KRuO4 (I41/a, No. 88) by DFT-PBEsol → cell volume V (24 atoms) 401.6 Å³
HfNbF6 (I4/mmm, No. 139) by AM05 → unit cell volume (16 atoms) 282.2 Å³
MoCu5 (Cm, No. 8) by PET-OMat-S (machine-learned potential) → unit cell volume 151.6 Å³, number of atoms in the cell 12
NpPd2Si2 (I4/mmm) by MACE-MPA-0 (machine-learned potential) (remark: not the ground state) → unit cell volume 171.9 Å³, number of formula units Z 2, volume per atom 17.19 Å³